Calculated properties

We ran PBEsol on Al2TaRu in I4/mmm and found that its formation energy is -0.18 eV atom⁻¹.
We ran r2SCAN on Li3Pt2 in R-3m and found that its formation energy is -0.50 eV atom⁻¹.
When Ti3HfAs2 in I4mm is calculated with r2SCAN, the formation energy is -0.95 eV atom⁻¹.
We ran r2SCAN on BeK2S2 in P2_1/c and found that its formation energy is -1.32 eV atom⁻¹.
We ran r2SCAN on Al4AgLaGe2 in R-3m and found that its formation energy is -0.36 eV atom⁻¹.
We ran r2SCAN on ScCo2C2 in P-3m1 and found that its formation energy is -0.23 eV atom⁻¹.
We ran r²SCAN+U on FeF2 in Imma and found that its formation energy is -2.36 eV atom⁻¹. Experiment gives FeF2 (TiO2 type, P42/mnm) a formation enthalpy of -706 kJ/mol.
We ran r2SCAN on Mn2Li6O5 in P-1 and found that its formation energy is -1.91 eV atom⁻¹.
When Al6Hf4Mg3 in P6/mmm is calculated with r2SCAN, the formation energy is -0.21 eV atom⁻¹.
When VZrGe in I4/mmm is calculated with r2SCAN, the formation energy is -0.74 eV atom⁻¹.
When CaNa2Cl4 in I-42d is calculated with r²SCAN+rVV10, the formation energy is -2.40 eV atom⁻¹.
When SnSiO4 in Cmmm is calculated with r2SCAN, the formation energy is -2.30 eV atom⁻¹.
We ran r2SCAN on Na5Ir2HF12 in C2 (no spin) and found that its formation energy is -2.26 eV atom⁻¹.
When Ni2Lu in Imma is calculated with r2SCAN, the formation energy is -0.36 eV atom⁻¹.
We ran LDA on HfTiN2 in P-6m2 and found that its formation energy is -2.09 eV atom⁻¹.
When Fe4U2GeSi3 in Amm2 is calculated with r2SCAN, the formation energy is -0.38 eV atom⁻¹.
When BiBaTeS2 in P2_1/m is calculated with r²SCAN+rVV10, the formation energy is -1.16 eV atom⁻¹.
We ran r2SCAN on NbTa2TiGe4 in I-4m2 and found that its formation energy is -0.15 eV atom⁻¹.
We ran r²SCAN+rVV10 on AlCa3P3 in Pnma and found that its formation energy is -1.28 eV atom⁻¹.
We ran PBE on TiTaGe2Si2 in F222 and found that its formation energy is -0.40 eV atom⁻¹.
When In3PO4 in R3 is calculated with r²SCAN+U, the formation energy is -1.63 eV atom⁻¹.
When SrZnInP2 in R-3m is calculated with r2SCAN, the formation energy is -0.81 eV atom⁻¹.
When Ir2Cu in P-6m2 is calculated with r2SCAN, the formation energy is 0.09 eV atom⁻¹.
We ran r2SCAN on NiTaHf2H4 in P4/mmm and found that its formation energy is -0.32 eV atom⁻¹.